When monoclinic barium scandium carbide BaSc₈C₄ (space group P2₁/m) is calculated with r2SCAN meta-GGA, the total magnetization is 0.00 μB per formula unit. We ran r2SCAN+rVV10 on monoclinic cesium copper gold sulfide CsCuAu₂S₂ (space group C2/m) and found that its total magnetization is 0.00 μB per formula unit. When hexagonal VTiS₂Te₂ (space group P-6m2) is calculated with DFT-LDA (remark: another spin order may be lower), the total magnetization is 0.69 μB per formula unit. We ran r2SCAN meta-GGA on trigonal hafnium germanide Hf₁₀Ge₇ (space group P-31m) and found that its total magnetization is 0.00 μB per formula unit. When tetragonal Mn₄InAl₃ intermetallic (space group P4/mmm) is calculated with r2SCAN meta-GGA, the total magnetization is 0.00 μB per formula unit. When Ir3Se8 (space group R-3) is calculated with r2SCAN meta-GGA, the total magnetization is 0.00 μB per formula unit. When YCu3Al4O12 (space group Im-3) is calculated with r2SCAN meta-GGA, the total magnetization is 0.00 μB per formula unit. When tetragonal CrCeAsS (space group P4/nmm) is calculated with HSE03, the total magnetization is 0.00 μB per formula unit. We ran rev-vdW-DF2 on tetragonal zirconium telluride Zr₃Te₂ (space group I4/mmm) and found that its total magnetization is 0.00 μB per formula unit. We ran r2SCAN meta-GGA on tetragonal TaMnGa₄Al₂ intermetallic (space group P4/mmm) and found that its total magnetization is 0.00 μB per formula unit. When trigonal Fe₃Co₄Pd₃ intermetallic (space group P3m1) is calculated with HSE06 hybrid DFT (remark: another spin order may be lower), the total magnetization is 18.18 μB per formula unit. When tetragonal Ga₃AgAs₂Te₂ (space group P-4m2) is calculated with r2SCAN+rVV10, the total magnetization is 0.00 μB per formula unit.